Within PBEsol, TaNiSi2 (space group No. 123) is found to have a cell volume of 52.63 Å³ and a number of atoms in the cell of 4.
Within PET-OMat-S (machine-learned potential), CuTe (space group No. 136) is found to have a unit cell volume of 206.6 Å³ and a number of formula units Z of 4.